Simulation summary

According to DFT-PBEsol, garnet phosphor {Ca$_{11}$Y$_1$}[Al$_7$Mg$_1$](Si$_{12}$)O$_{48}$ activated with cerium has an a$_{host}$ of 11.868 angstrom.